First-principles data

HSEsol predicts that Cs1 O4 Pb1 Ta1 (Pnma) has a total magnetic moment of 0.00 μB per formula unit.
r²SCAN predicts that Lu3 O7 Ru1 (Amm2) has a net magnetic moment of 0.00 μB per formula unit.
r²SCAN predicts that Cd1 S4 Si1 Sr1 (I-4) has a magnetic moment of 0.00 μB per formula unit.
r²SCAN gives Fe1 Ru1 Ti6 (I4/mmm) a magnetic moment per formula unit of 0.00 μB.
GGA-PBEsol predicts that Co7 Ge1 (Fm-3m) has a net magnetic moment of 9.50 μB/formula unit.
GGA-PBE gives MgMn2O4 (Cmc21) a magnetic moment of 0.00 μB/formula unit.
r²SCAN predicts that Nb3 Ti2 (I4/mmm) has a total magnetic moment of 0.00 μB per formula unit.
r²SCAN gives Cr1 Fe1 Lu2 Si4 (Amm2) a total spin moment of 3.97 μB per formula unit.
r²SCAN gives Li2Y2B2TeO10 (P21/c) a total spin moment of 0.00 μB per formula unit.
r²SCAN predicts that Bi1 Mn1 Rb1 (P4/nmm) has a magnetic moment per formula unit of 0.00 μB.
r²SCAN+rVV10 predicts that I2 Sr1 (P4_2/m) has a magnetic moment per formula unit of 0.00 μB.
r²SCAN+rVV10 predicts that Cr1 Te4 V2 (Cm) has a net magnetic moment of 8.03 μB/formula unit.
r²SCAN gives Mn5 Si1 V4 (P4/mmm) a net magnetic moment of 4.18 μB per formula unit.
r²SCAN gives As1 Ca1 F1 Rh1 (P4/nmm) a total spin moment of 0.00 μB/formula unit.
r²SCAN+rVV10 gives As1 O2 Rb1 (Pbcm) a magnetic moment per formula unit of 0.00 μB.
r²SCAN+rVV10 gives CuAu-type MgIn a magnetic moment of 0.00 μB/formula unit.